Simulation summary

ReNbZr₂C₄ [P6₃/mmc] was studied in r2SCAN meta-GGA, where its formation energy equals -0.6 eV per atom.
Within r2SCAN meta-GGA, IrLaGe₃ [I4mm] is found to have a mean Bader charge (La) of 1.60 e, a mean Bader charge (Ir) of -1.25 e and a mean Bader charge (Ge) of -0.12 e.
Within r2SCAN0, hcp Gd [P63/mmc] is found to have a lattice constant a of 3.671 Å and a lattice constant c of 6.056 Å. As measured, Gd (P63/mmc) has a = 3.62, c = 5.74 Å (hcp).
the InGaSb₂ (100) [zincblende (110)]/cubic CdSe (110) interface was studied in r2SCAN+rVV10, where its work of separation equals 1.05 J/m², its shortest distance across equals 2.65 Å and its interface dipole equals -0.37 eV.
Within r2SCAN+rVV10, C16H12CdN2O8 [P2/c] is found to have an electrons per atom (filled shells, N 2p) of 3.0, a band centre from the valence band top (filled shells, N 2p) of -6.35 eV, an electrons per atom (filled shells, H 1s) of 0.7, a band centre from the valence band top (filled shells, H 1s) of -5.73 eV, an electrons per atom (filled shells, Cd 4d) of 10 and a band centre from the valence band top (filled shells, Cd 4d) of -5.76 eV.
Within r2SCAN meta-GGA, Fe₄ScB₄ [P4₂/n] is found to have a field gradient Vzz (Sc) of 7.23 ×10²¹ V/m², a field gradient's asymmetry (Sc) of 0.00, a quadrupole coupling size (Sc) of 38.5 MHz, a highest NQR line (Sc) of 8.25 MHz, a field gradient Vzz (Fe) of 5.22 ×10²¹ V/m² and a field gradient's asymmetry (Fe) of 0.52.
SiLaOxNy glass (Si:La = 89:11, O:N = 94:6) was studied in r2SCAN+rVV10 (remark: a learned potential made the glass), where its density equals 2.865 g/cm³, its Young's modulus equals 76.918 GPa, its mean coordination of the cations equals 4.248, its mean bond length equals 1.778 Å and its formation energy equals -2.923 eV/atom.
Within HSE06 hybrid DFT, a Li–Li defect pair (LiBe–LiBe) in wurtzite BeO is found to have a binding energy (positive if they attract) (Li_Be(-1) + Li_Be(0) → Li_Be–Li_Be(-1)) of 0.43 eV and a binding energy (positive if they attract) (Li_Be(-1) + Li_Be(-1) → Li_Be–Li_Be(-2)) of -0.82 eV.
P63mc CdS(10-10) on I41/a BaWO4(101) was studied in r2SCAN+rVV10, where its work of separation equals 0.55 J/m², its shortest distance across equals 2.26 Å and its interface dipole equals 1.72 eV.
Within r2SCAN+rVV10, CuTi₃Zr₂ScTe₂ [Amm2] is found to have a magnetic moment of 0.0 μB per atom.
Within r2SCAN+rVV10, MnTeSe4 [P2/m] is found to have a mean Bader basin volume (Mn) of 10.8 Å³, a mean Bader basin volume (Te) of 21.5 Å³ and a mean Bader basin volume (Se) of 27.9 Å³.
Cu on In's site in Cu2InAlS4 [I-4] was studied in r2SCAN with HSE06 band edges, where its unpaired electrons (charge 0) equals 2, its unpaired electrons (charge -1) equals 1 and its unpaired electrons (charge -2) equals 0.00.
Within r2SCAN + SOC, n-type carriers in MoSc₂Ba₃O₉ [P3̄m1] is found to have a highest power factor over relaxation time (300 K) of 28 ×10¹⁰ W/(m K² s), a highest power factor over relaxation time (600 K) of 43 ×10¹⁰ W/(m K² s) and a highest power factor over relaxation time (900 K) of 46 ×10¹⁰ W/(m K² s).
Within r2SCAN+rVV10, Ga₄PbO₈ [C2/m] is found to have a theoretical band gap of 2.0 eV.
PdPtFe₂Ge₂ [P4mm] was studied in rSCAN (remark: doubtful: it includes the strain energy of another functional's geometry), where its formation energy equals -0.2 eV per atom.
Within r2SCAN + SOC, Zr₂YF₁₁ [Ibam] is found to have a valence spin splitting of 0.00 meV, a valence spin splitting coefficient α of 0.00 eV Å, a conduction spin splitting of 0.00 meV and a conduction spin splitting coefficient α of 0.00 eV Å.
Within r2SCAN meta-GGA, NpBa₂LiO₆ [C2/m] is found to have an energy above hull of 0.0 meV/atom, a cohesive energy of 5.65 eV/atom, a density of 6.94 g/cm³ and a formation energy with spin-orbit coupling of -2.985 eV/atom.
BeMgSi₂P₄ [I4̄] was studied in PET-OMAD-S (machine-learned potential), where its lowest optical phonon at the zone centre (negative if imaginary) equals 130.7 cm⁻¹.
ZrSe2I2 [C2/m] (+1% biaxial strain in the (001) plane) was studied in r2SCAN+D3(BJ)-ATM, where its volume equals 34 Å³ per atom.
Within r2SCAN+rVV10, C₁₄H₁₄CdN₄S₂ [P2₁/c] is found to have an energy above hull of 196 meV/atom, a cohesive energy of 4.83 eV/atom and a density of 1.73 g/cm³.
Within r2SCAN meta-GGA, Ga₃Ir₄NbY₂ [P4̄m2] is found to have a states at Fermi level with spin-orbit coupling of 0.61 per eV per atom.
Ga₂MgTeSe₃ [P1] was studied in r2SCAN+rVV10, where its shear modulus equals 20.0 GPa, its Young's modulus equals 51.1 GPa, its Poisson ratio equals 0.28, its density equals 4.67 g/cm³, its hydrostatic bulk modulus equals 37.6 GPa and its universal anisotropy index equals 1.4.
Within r2SCAN+rVV10, Ni₂TaSe₂S [P2₁/m] is found to have a shear modulus of 24.7 GPa, a Young's modulus of 62.7 GPa, a Poisson ratio of 0.27, a density of 7.28 g/cm³, a hydrostatic bulk modulus of 34.4 GPa and a universal anisotropy index of 5.4.
Ni₁₄NbTi [P4/mmm] was studied in r2SCAN + SOC, where its orbital moments (spins along c, Ti) equals -0.003 μB, its orbital moments (spins along c, Nb) equals -0.003 μB, its orbital moments (spins along a, Ti) equals -0.003 μB and its orbital moments (spins along a, Nb) equals -0.003 μB.